Simulation summary

Ni13Pt3 (space group Amm2) by r2SCAN meta-GGA => sizes of spin moments (with spin-orbit coupling, Ni) 0.88 μB, sizes of spin moments (with spin-orbit coupling, Pt) 0.36 μB, net spin moment (with spin-orbit coupling) 11.49 μB per formula unit
Cm6OsBr10 (space group P-1) by r²SCAN+rVV10 => sizes of spin moments (with spin-orbit coupling, Os) 0.30 μB
orthorhombic Cs3CoI5 (space group Pnma, #62) by r²SCAN+U+rVV10 => sizes of spin moments (with spin-orbit coupling, Co) 2.58 μB
rhombohedral Sc3Ni8Ir (space group R3m, #160) by r2SCAN meta-GGA => sizes of spin moments (with spin-orbit coupling, Ir) 0.42 μB, net spin moment (with spin-orbit coupling) 2.57 μB per formula unit
orthorhombic Sc5Fe2Te2 (space group Cmcm, #63) by r2SCAN meta-GGA => sizes of spin moments (with spin-orbit coupling, Fe) 2.08 μB
monoclinic In3NpBr7 (space group Cm, #8) by r²SCAN+U => sizes of spin moments (with spin-orbit coupling, Np) 2.91 μB
monoclinic PuMoN3 (space group P21/m, #11) by r2SCAN meta-GGA => sizes of spin moments (with spin-orbit coupling, Pu) 3.91 μB, sizes of spin moments (with spin-orbit coupling, Mo) 0.15 μB
KYPuCl6 (space group P-31c) by r²SCAN+rVV10 => sizes of spin moments (with spin-orbit coupling, Pu) 5.19 μB, net spin moment (with spin-orbit coupling) 5.86 μB per formula unit
CuOsF6 (space group P-31c) by r²SCAN+U => sizes of spin moments (with spin-orbit coupling, Cu) 0.23 μB, sizes of spin moments (with spin-orbit coupling, Os) 1.27 μB, net spin moment (with spin-orbit coupling) 2.90 μB per formula unit
tetragonal Hf2CrAl (space group P4/mmm, #123) by r2SCAN meta-GGA => sizes of spin moments (with spin-orbit coupling, Cr) 1.14 μB, net spin moment (with spin-orbit coupling) 0.72 μB per formula unit
triclinic Ca2CuPo4O10Cl2 (space group P-1, #2) by r²SCAN+U => sizes of spin moments (with spin-orbit coupling, Cu) 0.68 μB
trigonal MnFe2I6Br2 (space group P-3, #147) by r²SCAN+U+rVV10 => sizes of spin moments (with spin-orbit coupling, Mn) 4.55 μB, sizes of spin moments (with spin-orbit coupling, Fe) 3.73 μB, sizes of spin moments (with spin-orbit coupling, Br) 0.17 μB